Task: estimate the DFT-r2SCAN result for Ca2Ga3Al5 [P-4m2].
Answer: unit-cell volume (10 atoms) 203.3 Å³

Q: What does r²SCAN+rVV10 give for K2InNbS4 [I-42m]?
A: The cell volume is 437.9 Å³, the number of formula units Z is 2 and the volume per atom is 27.37 Å³.

Task: estimate the r²SCAN+rVV10 result for Br1 Pr1 Te1 [#129].
Answer: conventional cell volume 179.3 Å³, number of atoms in the cell 6 and volume per atom 29.88 Å³

Q: What does DFT-PBEsol give for double perovskite Ba2ScNbO6 [Fm-3m]?
A: The cell volume V is 551.2 Å³, the number of atoms in the cell is 40 and the volume per atom is 13.78 Å³.

Task: estimate the DFT-r2SCAN result for CaAgSn2 [Cmcm].
Answer: unit cell volume 423.8 Å³ and number of atoms in the cell 16

Task: estimate the PET-MAD-S 1.6 (machine-learned potential) result for TiAlC [P4/nmm].
Answer: volume of the conventional unit cell 72.33 Å³ and number of formula units Z 2

Task: estimate the r²SCAN+rVV10 result for MgV2O6 [Cmce].
Answer: unit-cell volume (Z = 4) 455.4 Å³

Q: What does DFT-HSE06 give for Br6 Li2 Na1 Sb1 [#148]?
A: The unit cell volume (hexagonal axes) is 879.1 Å³ and the number of atoms in the cell is 30.

Q: What does DFT-r2SCAN give for Al3GaN4 [P-43m]?
A: The volume of the conventional unit cell (8 atoms) is 85.26 Å³.

Task: estimate the DFT-r2SCAN result for Sn2 Y1 [#65].
Answer: cell volume (24 atoms) 662.4 Å³ and volume per atom 27.60 Å³

Task: estimate the SevenNet-l3i5 (machine-learned potential) result for C1 Cr1 S1 [#31] (remark: doubtful: it relaxed to a cell whose proportions differ from the given one's by over 8%).
Answer: volume of the unit cell 67.46 Å³, number of formula units Z 2 and volume per atom 11.24 Å³

Q: What does DFT-PBEsol give for Hg2STe [P3m1]?
A: The conventional cell volume (8 atoms) is 239.2 Å³ and the volume per atom is 29.90 Å³.

Task: estimate the DFT-r2SCAN result for Ca3ScBN4 [C2/m].
Answer: unit-cell volume 501.1 Å³ and number of atoms in the cell 36

Q: What does r²SCAN+D3(BJ)-ATM give for Al1 As6 Ga2 In3 [#25]?
A: The unit cell volume is 302.7 Å³, the number of formula units Z is 1 and the volume per atom is 25.23 Å³.

Q: What does DFT-r2SCAN give for Co3 Mn1 [#59]?
A: The unit-cell volume (8 atoms) is 93.12 Å³ and the volume per atom is 11.64 Å³.

Q: What does MEAM (force field) give for Co6 Fe1 Mn1 [#225]?
A: The unit-cell volume is 360.0 Å³ and the number of formula units Z is 4.

Task: estimate the DFT-r2SCAN result for Cd5 Cu1 [#47].
Answer: cell volume 118.0 Å³ and number of atoms in the cell 6

Task: estimate the DFT-r2SCAN result for hexagonal MoP.
Answer: unit cell volume 28.83 Å³, number of atoms in the cell 2 and volume per atom 14.41 Å³

Q: What does DFT-PBEsol give for Cr1 Na3 O4 [#121]?
A: The volume of the conventional unit cell (Z = 2) is 218.6 Å³.

Task: estimate the DFT-r2SCAN result for P1 Ta1 [#187].
Answer: unit cell volume 31.56 Å³ and number of formula units Z 1

Q: What does DFT-HSE06 give for Hg2 Y1 [#191]?
A: The unit cell volume is 72.21 Å³, the number of formula units Z is 1 and the volume per atom is 24.07 Å³.

Q: What does DFT-r2SCAN give for RaAuH2 [Cmcm]?
A: The cell volume V is 308.2 Å³ and the number of atoms in the cell is 16.

Task: estimate the LAK result for C1 Ga1 Hf2 [#194].
Answer: unit cell volume 132.7 Å³, number of atoms in the cell 8 and volume per atom 16.59 Å³

Q: What does DFT-PBEsol give for Pd3 Sn1 [#59]?
A: The unit-cell volume is 125.3 Å³, the number of atoms in the cell is 8 and the volume per atom is 15.67 Å³.

Task: estimate the MACE-MPA-0 (machine-learned potential) result for Cd3 Ga1 In2 S3 Sb3 [#8].
Answer: conventional cell volume 723.8 Å³ and number of formula units Z 2

Q: What does PBE+D3(BJ) give for HP3-SiS$_{2}$?
A: The unit cell volume (Z = 4) is 255.1 Å³ and the volume per atom is 21.26 Å³.

Task: estimate the DFT-r2SCAN result for Fe2CoPdN [Pmma].
Answer: volume of the conventional unit cell (Z = 2) 112.6 Å³

Task: estimate the DFT-r2SCAN result for Ba1 Cr2 O5 [#59].
Answer: volume of the conventional unit cell (16 atoms) 225.1 Å³

Q: What does DFT-r2SCAN give for Al2 Ba1 O4 [#173]?
A: The cell volume (42 atoms) is 624.5 Å³.

Task: estimate the DFT-r2SCAN result for Al5 Mn2 [#12].
Answer: unit-cell volume (14 atoms) 203.6 Å³

Q: What does DFT-PBEsol give for AuAlGeSe4 [C2]?
A: The volume of the conventional unit cell is 336.8 Å³ and the number of formula units Z is 2.

Task: estimate the PBE+D3 result for Ca1 Mg3 O4 [#221].
Answer: cell volume (Z = 1) 87.73 Å³